First-principles data

Task: estimate the rev-vdW-DF2 result for ZrNb2ReS8 (zirconium niobium rhenium sulfide) (space group P3m1) (+4.5% [1-100]/[11-20] shear strain).
Answer: computed energy band gap 0.00 eV